{"compound": "VNi15Si4", "space_group": "No. 123", "method": "r2SCAN", "colour CIELAB (L*)": 86, "colour CIELAB (a*)": -2, "colour CIELAB (b*)": 6, "colour CIELAB (C*)": 6}